First-principles data

| Compound | Space group | Functional | Result |
|---|---|---|---|
| niningerite (MgS) | - | DFT (r2SCAN) | valence band edge slope dE_v/dT at 300 K with fixed lattice parameters 0.31 meV/K; fixed-lattice zero-point renormalisation of the valence band edge 133 meV; valence band edge shift at 300 K (fixed lattice) 183 meV |
| CuPt2S4 | P2/m | DFT (r2SCAN) | temperature coefficient of the conduction band edge at 300 K (fixed lattice) -0.08 meV/K; conduction band edge shift due to zero-point motion in a fixed cell -17 meV; conduction band edge shift at 300 K (fixed lattice) -31 meV |